Task: estimate the r²SCAN+rVV10 shifted to the HSE06 gap result for barium triselenide (Cmcm).
Answer: theoretical onset above band gap 0.01 eV, onset of direct absorption at 10 per μm 2.79 eV, direct absorption at 589 nm 4.3 per μm and efficiency of an ideal solar cell 0.5 μm thick by direct absorption 29.3 %

Q: What does r2SCAN meta-GGA give for InAg2Mg8 (Imm2)?
A: The reflectance (450 nm) is 81 %, the reflectance (550 nm) is 81 %, the reflectance (633 nm) is 81 % and the reflectance (650 nm) is 81 %.

Task: estimate the r2SCAN meta-GGA result for Pt3Al on an amorphous Al2O3 substrate (remark: a learned potential made the glass).
Answer: work function of the parted electrode 4.954 eV and unrelaxed work of separation 1.527 J/m²

Task: estimate the r²SCAN+U+rVV10 shifted to the HSE06 gap result for MnBiNaCl6 (P-31c).
Answer: refractive index at 589 nm (across c) 1.98 and refractive index at 589 nm (along c) 1.91

Task: estimate the HSE06 hybrid DFT result for La2TeF4 (R-3m).
Answer: theoretical least direct gap 3.22 eV, theoretical band gap with spin-orbit coupling 2.94 eV and theoretical least direct gap with spin-orbit coupling 2.94 eV

Task: estimate the HSE06 hybrid DFT result for La2RbBr6 (C2/m).
Answer: theoretical least direct gap 0.91 eV

Task: estimate the r²SCAN+rVV10 result for amorphous H38Si34N28 at 1.779 g/cm³ (remark: a learned potential made the glass).
Answer: electronic dielectric constant 3.35 and static dielectric constant 5.26

Task: estimate the HSE06 hybrid DFT result for Ga at the Al position (site 1 of 5) in Al7AuSr2 (P4mm) (1-in-28 replacement).
Answer: density of states within about 0.4 eV of the Fermi level 0.248 states/eV per atom